First-principles data

intermetallic Ir4PtAl5 (space group P4/mmm), (001) surface, top layer half a layer of Pt, then Al by r2SCAN => perpendicular relaxation of the outermost platinum atoms away from the slab's central plane -0.23 Å
Ba2CuO2Br (space group R-3m), mobile electrons by HSE06 + SOC => absolute Seebeck coefficient S(T = 600 K) at doping level N = 1e+18 cm⁻³ -689 uV/K, absolute Seebeck coefficient S(T = 600 K) at doping level N = 1e+19 cm⁻³ -490 uV/K, absolute Seebeck coefficient S(T = 600 K) at doping level N = 1e+20 cm⁻³ -295 uV/K, absolute Seebeck coefficient S(T = 600 K) at doping level N = 1e+21 cm⁻³ -118 uV/K
Zr5Si3N (space group P63/mcm) by r2SCAN => minimum zirconium–nitrogen bond distance d_min 2.32 Å, minimum zirconium–silicon bond distance d_min 2.79 Å
BaSr2Fe2N4 (barium strontium iron nitride) (space group Immm) by r2SCAN => formation energy -0.66 eV/atom
Hf5Ge3(10-10) grown on Bi2GeO5(110) by r2SCAN+rVV10 => minimum distance across the interface d_min 1.88 Å, interface dipole Δ 1.38 eV
Ba2Fe3RuGe4 (barium iron ruthenium germanide) (space group C2) by r2SCAN => V/N 21.5 Å^3/atom
Ba2CaAl2P4 (barium calcium aluminum phosphide) (space group C2/m), lanthanum dopant on a barium site (La_Ba), defect formation energy minimized over growth conditions by r2SCAN+rVV10 with HSE06 band edges => formation energy (E_F = E_g/2) 0.27 eV
Hf3Pd2CuAl3 (space group P-62m) by r2SCAN => bulk resistivity times mean free path along the axis where the product is largest 41.2 ×10⁻¹⁶ Ω m²
NaCo2F5 (space group Cmcm) by r2SCAN+U => magnetic moment 0.00 Bohr magnetons per atom
intermetallic MnRh6Pd (space group P4/mmm) by r2SCAN + SOC => magnetic anisotropy energy density 0.46 MJ/m³, magneto-crystalline anisotropy energy E_MCA 0.32 meV per magnetic atom
Mn6BP (space group C2) by r2SCAN => ω_p 0.95 eV, root mean square (RMS) electron velocity on the Fermi surface 0.84 ×10⁵ m/s, ρ_0λ product 51.0 ×10⁻¹⁶ Ω m², smallest intraband plasma frequency 0.79 eV, largest intraband plasma frequency 1.04 eV, resistivity scaling figure of merit ρλ for the best axis 43.2 ×10⁻¹⁶ Ω m²
Mg2CoIrGe2 (space group Ibam) by r2SCAN => V/N 16.3 Å^3/atom
CsNb(PO4)2 (space group C2/m), p-type carriers by HSE06 + SOC (remark: The holes are so heavy that they may hop rather than move in bands, which the calculation assumes) => maximum power factor divided by relaxation time at 300 K 7.8 ×10¹⁰ W/(m K² s), maximum power factor divided by relaxation time at 600 K 10 ×10¹⁰ W/(m K² s), maximum power factor divided by relaxation time at 900 K 11 ×10¹⁰ W/(m K² s)
MnTiSnO6 (space group P42nm) by r2SCAN+U => ab-plane hole mass 1.6 m_e, hole effective mass along [001] 1.9 m_e
sinoite (Si2N2O), fluorine-vacancy pair (F_O–V_N) by PBE0 (remark: F_O–v_N(0) can rearrange into a lower defect; F_O–v_N can rearrange into a lower defect) => (+2/0) defect level above the top of the valence band 2.54 eV, (0/−1) defect level above the top of the valence band 5.03 eV
intermetallic PdNi4 (space group C2/m) by SevenNet-l3i5 (machine-learned potential) => lowest q = 0 optical phonon frequency ν_opt (minus sign if imaginary) 113.0 1/cm
MgGa2As2 (space group R-3m) by r2SCAN => formation energy -0.42 eV/atom
tetragonal perovskite SrTaO2N, (110) surface, top layer Sr2O2, then O, from the bulk band edges by HSE06 => surface ionisation energy 2.70 eV
Cu2SiS3(010) grown on magnesium ditelluride (110) by r2SCAN+rVV10 => ideal work of separation (W_sep) 0.399 J/m2, minimum distance across the interface d_min 2.51 Å, interface dipole Δ 0.310 eV
Ca2PtSnO6 (space group P21/c), electrons by r2SCAN + SOC => maximum power factor divided by relaxation time at 300 K 16 ×10¹⁰ W/(m K² s), maximum power factor divided by relaxation time at 600 K 40 ×10¹⁰ W/(m K² s), maximum power factor divided by relaxation time at 900 K 59 ×10¹⁰ W/(m K² s)
La2Fe2S5 (lanthanum iron sulfide) (space group Cmc2_1) by r2SCAN => Neel temperature 210 K, mean-field ordering temperature 686 K, Weiss temperature θ_W 590 K, energy span of the magnon dispersion 186 meV, largest spin-wave velocity 6.0 km/s, spin-wave velocity along the slowest direction 3.5 km/s; vs expt.: Néel temperature = 88 K (neutron diffraction)
Sr2MnZn3Ge4 (space group P-4m2) by r2SCAN => ω_p 4.24 eV, root mean square (RMS) electron velocity on the Fermi surface 9.94 ×10⁵ m/s, ρ_0λ product 30.8 ×10⁻¹⁶ Ω m², smallest intraband plasma frequency 0.41 eV, largest intraband plasma frequency 5.18 eV, resistivity scaling figure of merit ρλ for the best axis 20.7 ×10⁻¹⁶ Ω m²
zirconium pentatelluride (021) grown on Ge2ON2(100) by r2SCAN+rVV10 => minimum distance across the interface d_min 2.09 Å, interface dipole Δ -3.29 eV
La6MgFe2 (space group Immm) by r2SCAN => computed energy band gap 0.00 eV
zircon-type ScPO4 (space group I4_1/amd), T = 300 K by r2SCAN => phonon thermal conductivity 17 W/m-K, lattice thermal conductivity κ_pure of isotopically pure material 17 W/m-K, phonon thermal conductivity κ_ph in grains of size 100 nm 12 W/m-K, phonon thermal diffusivity D_ph 6.7 mm²/s, isochoric heat capacity per unit volume 2.55 MJ/(m³ K), heat-capacity-weighted anharmonic linewidth-to-frequency ratio in percent 1.1
ScIr2PdB (scandium iridium palladium boride) (space group P4/mmm) by r2SCAN => DOS at E_F with SOC 0.13 per eV per atom
K2N3I (space group P4/mbm) by revM06 => computed minimum direct band gap 6.710 eV
NaBa2O (sodium barium oxide) (space group Cmme) by r2SCAN+rVV10 => optical reflectivity R at 450 nm 33 %, optical reflectivity R at 550 nm 44 %, optical reflectivity R at 633 nm 60 %, optical reflectivity R at 650 nm 62 %
HgCd3O4 (mercury cadmium oxide) (space group Pmmm), -1.5% axial strain in the [010] direction by PBEsol => V/N 13.2 Å^3/atom
Nb3In (space group Pm-3n), +0.75% uniaxial strain along [110] by MS1 => DOS near E_F (about ±0.2 eV) 1.442 states/eV per atom
Bi2Te3 (bismuth telluride) (space group Fmm2) by r2SCAN + SOC (remark: The undoped crystal's own electrons and holes change the coefficient by 10 μV/K or more up to 10¹⁹ per cm³ at 300 K, up to 10²⁰ at 600 K and up to 10²⁰ at 900 K, and the second set's often at heavier doping and lower temperature too. Those values, of which some even have their sign reversed, hang on the gap, and on giving electrons and holes the same relaxation time. r2SCAN usually makes a gap too narrow. HSE06 gives these bands a gap of 0.17 eV) => equilibrium electron-hole pair density of the undoped crystal at 300 K 1e+18 cm⁻³, equilibrium electron-hole pair density of the undoped crystal at 600 K 1.3e+19 cm⁻³, equilibrium electron-hole pair density of the undoped crystal at 900 K 3.9e+19 cm⁻³
Ca7Mg2N6 (calcium magnesium nitride) (space group C2/m) by r2SCAN => Frohlich constant for electrons 1.23, binding energy of the electron polaron 61 meV, electron-polaron mass m_pol 0.39 m_e, mean LO phonon frequency ω_LO 49 meV